{"compound": "rhombohedral Cs₃K₂AgBi₂", "space_group": "R3̄m", "method": "r2SCAN+rVV10", "unit-cell volume (hexagonal axes, 24 atoms) [Å³]": 1014}
{"compound": "monoclinic ordered Bi₂Se₂.₅S₀.₅", "space_group": "Pm", "method": "SevenNet-l3i5+D3(BJ) (machine-learned potential)", "unit-cell volume [Å³]": 277.8, "number of atoms in the cell": 10}
{"compound": "monoclinic CdHgZn₂Se₃S", "space_group": "Pm", "method": "DFT (PBEsol)", "unit-cell volume [Å³]": 195.3, "number of atoms in the cell": 8}
{"compound": "cubic Ca₆ZrSe₂S₆", "space_group": "Fm3̄m", "method": "rev-vdW-DF2", "unit-cell volume (Z = 4) [Å³]": 1480}
{"compound": "In5GaSe6", "space_group": "Cm", "method": "rVV10", "unit-cell volume (Z = 2) [Å³]": 707.7}
{"compound": "hexagonal RbTe", "space_group": "P6̄2m", "method": "DFT (PBEsol)", "unit-cell volume (12 atoms) [Å³]": 538.1, "volume per atom [Å³]": 44.84}
{"compound": "orthorhombic YTe₃", "space_group": "Cmcm", "method": "r2SCAN+D4", "unit-cell volume (16 atoms) [Å³]": 483.0, "volume per atom [Å³]": 30.19}
{"compound": "orthorhombic Bi₃GaS₆", "space_group": "Cmc2₁", "method": "HSE06 hybrid DFT", "unit-cell volume (40 atoms) [Å³]": 994.4}
{"compound": "ScAg2InO4", "space_group": "P-3m1", "method": "r2SCAN meta-GGA", "unit-cell volume (Z = 1) [Å³]": 114.1, "volume per atom [Å³]": 14.26}
{"compound": "rhombohedral C₃H₁₂GaN", "space_group": "R3m", "method": "SCAN+rVV10", "unit-cell volume (hexagonal axes, 51 atoms) [Å³]": 455.0}
{"compound": "monoclinic Zr₂TiO", "space_group": "C2/c", "method": "r2SCAN meta-GGA", "unit-cell volume (16 atoms) [Å³]": 265.1}
{"compound": "Pd2Pt2Cd8MgZn3", "space_group": "Fmm2", "method": "PET-OMAD-S (machine-learned potential)", "unit-cell volume [Å³]": 1087, "number of atoms in the cell": 64, "volume per atom [Å³]": 16.98}